Simulation summary

[r2SCAN] gallium arsenide (GaAs) (space group P42/mnm, tetragonal): unit-cell volume (8 atoms) = 192.1 Å³